DFT results

Calculations on interstitial Te in Ga2GeTe (I-42d) (in the growth that favours it most) with r2SCAN+rVV10 with HSE06 band edges (remark: further charges may be stable) yield a defect formation energy at the valence band maximum (q = +2) of 3.33 eV, a defect formation energy at the valence band maximum (q = +1) of 3.20 eV, a defect formation energy at the valence band maximum (q = 0) of 3.17 eV, a defect formation energy at the valence band maximum (q = -1) of 4.29 eV and a defect formation energy at the valence band maximum (q = -2) of 5.23 eV.
Calculations on Yb on Ge's site in GeS2 (P42/nmc) with r2SCAN+rVV10 with HSE06 band edges (remark: further charges may be stable) yield a transition level ε(0/-1) measured from the VBM of 0.72 eV, a transition level ε(0/-1) measured down from the CBM of 1.54 eV, a transition level ε(-1/-2) measured from the VBM of 2.24 eV and a transition level ε(-1/-2) measured down from the CBM of 0.02 eV.